TaNbAl (space group I4mm) | r2SCAN+SOC | volume of the unit cell (6 atoms) 104.1 Å³
Rb2Ni4O8(CO3) (space group P3m1) | r2SCAN+rVV10 | volume of the unit cell (18 atoms) 269.5 Å³
Ba3CeNiO6 (space group R-3c) | r2SCAN | volume of the unit cell (hexagonal axes, Z = 6) 1073 Å³
Zr5Mo (space group Cmmm) | PBEsol | volume of the unit cell 251.2 Å³ | number of formula units Z 2
In4NAs3 (space group Pmm2) | r2SCAN | volume of the unit cell 197.3 Å³ | number of formula units Z 1 | volume per atom 24.66 Å³
Pb2AlTaO6 (space group R-3) | rMS-RPBEl | volume of the unit cell (hexagonal axes) 370.0 Å³ | number of atoms in the cell 30 | volume per atom 12.33 Å³
BaCa3Se4 (space group Cmmm) | r2SCAN | volume of the unit cell 460.9 Å³ | number of formula units Z 2
CrNbO4 (space group Cmmm) | PBEsol | volume of the unit cell 127.6 Å³ | number of formula units Z 2